Simulation summary

Within r2SCAN with HSE06's shift, glassy Zn$_{32.6}$Ga$_{14}$O$_{53.5}$ (remark: a learned potential made the glass) is found to have a n (λ = 633 nm) of 1.987.
Within r2SCAN with HSE06's shift, glassy SiN:H (60 at.% Si, 19 at.% N and 21 at.% H, ρ = 2.312 g/cm³) (remark: a learned potential made the glass; this method failed a lab check: refractive index) is found to have a n (λ = 633 nm) of 3.194.
Within r2SCAN with HSE06's shift, amorphous Si45N30C25 at 2.381 g/cm³ (remark: a learned potential made the glass; this method failed a lab check: refractive index) is found to have a n (λ = 633 nm) of 2.264.
Within r2SCAN with HSE06's shift, amorphous Zn67Ga33 oxide (remark: a learned potential made the glass) is found to have a n (λ = 633 nm) of 1.992.